DFT results

Q: What does r²SCAN give for PdPt₈ (space group I4/mmm)?
A: The μ_Pd is 0.37 Bohr magnetons.

Q: What does HSE06 give for Fe₄NiGa₂ (space group R3̄m)?
A: The calculated E_gap is 0.0 eV.

Q: What does SevenNet-0 (machine-learned potential) give for VWCu₂ (space group Cmmm)?
A: The minimum optical phonon frequency ω_min at the Γ point (imaginary modes negative) is 57.36 cm-1.

Task: estimate the r²SCAN result for LaEuCuS₃ (space group Pnma).
Answer: μ_Eu 6.81 Bohr magnetons